Simulation summary

At the r²SCAN level, tetragonal GaCu4Sr2Ge3 (#115) shows a Cu 3d electron count per atom (filled states) of 9.7, an E_F-referenced center of mass of the occupied Cu 3d partial DOS of -3.29 eV, a Ga 4s electron count per atom (filled states) of 1.4, an E_F-referenced center of mass of the occupied Ga 4s partial DOS of -6.11 eV, a Ga 4p electron count per atom (filled states) of 2.5 and an E_F-referenced center of mass of the occupied Ga 4p partial DOS of -2.87 eV.
At the r²SCAN level, TaNb2As (I-4) shows a formation energy per atom of -0.46 eV/atom.
According to r²SCAN, tetragonal CuRu5Si4 (#123) has an unscreened free-carrier plasma energy ħω_p of 5.32 eV, a smallest eigenvalue of the unscreened plasma frequency tensor of 3.14 eV, a plasmonic quality factor −ε_1/ε_2 at 633 nm of 0.07, a percentage of solar radiation absorbed by an opaque slab of 44 %, a visible light transmittance of a 10 nm film of 34 % and a hyperbolic spectral bandwidth Δ(ħω) of 0.04 eV.
According to r²SCAN, ZnCr2O4 (Fd-3m) (remark: the highest polar mode's) has a zone-centre transverse optical phonon frequency of 608 cm-1.